Simulation summary

Task: estimate the r2SCAN result for CaAgRuF6 (P4_2nm).
Answer: opposite-spin valence band edge below the VBM 0.40 eV and energy of the other spin channel's band edge above the conduction band minimum 1.22 eV

Q: What does r2SCAN+rVV10 give for C32H24N2O14Rh2 (P-1)?
A: The opposite-spin valence band edge below the VBM is 0.00 eV and the energy of the other spin channel's band edge above the conduction band minimum is 1.04 eV.